DFT results

## a-W–Co–Zr–Si (68 at.% W, 12 at.% Co, 8 at.% Zr and 12 at.% Si)
r2SCAN results
remark: a learned potential made the glass
vibrational contribution to the entropy at 300 K: 4.20 k_B per atom
vibrational zero-point energy: 30.9 meV atom⁻¹

## amorphous Ca40Al33Si27 oxide
r2SCAN+rVV10 results
remark: a learned potential made the glass
vibrational contribution to the entropy at 300 K: 2.01 k_B per atom
vibrational zero-point energy: 83.8 meV atom⁻¹

## non-crystalline Sb–Te (45 at.% Sb and 55 at.% Te)
r2SCAN+rVV10 results
remark: a learned potential made the glass
vibrational contribution to the entropy at 300 K: 6.10 k_B per atom
vibrational zero-point energy: 16.8 meV atom⁻¹

## non-crystalline boron silicon titanium oxide (Si/(B+Si+Ti) = 0.4, Ti/(B+Si+Ti) = 0.19)
r2SCAN+rVV10 results
remark: a learned potential made the glass
vibrational contribution to the entropy at 300 K: 1.78 k_B per atom
vibrational zero-point energy: 108 meV atom⁻¹